Compound; Symmetry; Functional; Result
MgPdAs; F-43m; PBEsol; unit cell volume (Z = 4) 218.3 Å³
ordered Hg₀.₄Mg₀.₆S₀.₄Te₀.₆; Imm2, #44; BEEF-vdW; "unit cell volume 621.9 Å³; number of atoms in the cell 20"
Ge₂BiSbSe₅; R3m, #160; optB88-vdW; "unit cell volume (hexagonal axes) 748.5 Å³; number of atoms in the cell 27"
AuNa₂As; Cmcm, #63; r2SCAN; "unit cell volume 358.7 Å³; number of atoms in the cell 16; volume per atom 22.42 Å³"